Calculated properties

Calculations on CoNi3Pd2 (P3m1) with LDA yield a magnetic moment of 0.68 μB/atom.
Calculations on UPb$_{3}$Li$_{2}$Se$_{6}$ (C2/m) with r2SCAN+rVV10 yield a magnetic moment of 0.00 μB/atom.
With rev-vdW-DF2, we obtain for AcI2 (I4/mmm) a magnetic moment of 0.00 μB/atom.
Calculations on Rb$_{2}$Pd$_{3}$Se$_{4}$ (Fddd, #70) with r2SCAN+rVV10 yield a magnetic moment of 0.00 μB/atom.